{"compound": "Ba2In4Ga3Al", "space_group": "P-4m2", "method": "DFT-r2SCAN", "Ba 5p orbital occupancy per atom": 5.9, "occupied Ba 5p band center relative to the Fermi level [eV]": -14.08, "In 5s orbital occupancy per atom": 1.1, "occupied In 5s band center relative to the Fermi level [eV]": -5.89, "In 5p orbital occupancy per atom": 2.2, "occupied In 5p band center relative to the Fermi level [eV]": -3.19}